Computed values

r²SCAN run on NdLiP4O12 (C2/c) finished: root-mean-square displacement of Li along one axis at 0 K = 0.083 Å, root-mean-square displacement of Nd along one axis at 0 K = 0.033 Å, root-mean-square displacement of P along one axis at 0 K = 0.041 Å, root-mean-square displacement of O along one axis at 0 K = 0.060 Å
r²SCAN run on MgGeB2O6 (C2/c) finished: root-mean-square displacement of Mg along one axis at 0 K = 0.046 Å, root-mean-square displacement of Ge along one axis at 0 K = 0.034 Å, root-mean-square displacement of B along one axis at 0 K = 0.050 Å, root-mean-square displacement of O along one axis at 0 K = 0.049 Å
r2SCAN+rVV10 run on rock-salt SrSe (Fm-3m) finished: root-mean-square displacement of Sr along one axis at 0 K = 0.043 Å, root-mean-square displacement of Se along one axis at 0 K = 0.044 Å
r²SCAN run on ZrGaSbO6 (P4_2nm) finished: root-mean-square displacement of Ga along one axis at 0 K = 0.037 Å, root-mean-square displacement of Zr along one axis at 0 K = 0.034 Å, root-mean-square displacement of Sb along one axis at 0 K = 0.028 Å, root-mean-square displacement of O along one axis at 0 K = 0.053 Å
r2SCAN+rVV10 run on Ca2Sb (I4/mmm) finished: root-mean-square displacement of Ca along one axis at 0 K = 0.056 Å, root-mean-square displacement of Sb along one axis at 0 K = 0.040 Å
r2SCAN+rVV10 run on TaS3 (P2_1/m) finished: root-mean-square displacement of Ta along one axis at 0 K = 0.029 Å, root-mean-square displacement of S along one axis at 0 K = 0.047 Å
r²SCAN run on Fe4GdB (P6/mmm) finished: root-mean-square displacement of Gd along one axis at 0 K = 0.032 Å, root-mean-square displacement of Fe along one axis at 0 K = 0.039 Å, root-mean-square displacement of B along one axis at 0 K = 0.059 Å
r²SCAN run on CaSrGe (Pnma) finished: root-mean-square displacement of Sr along one axis at 0 K = 0.049 Å, root-mean-square displacement of Ca along one axis at 0 K = 0.054 Å, root-mean-square displacement of Ge along one axis at 0 K = 0.047 Å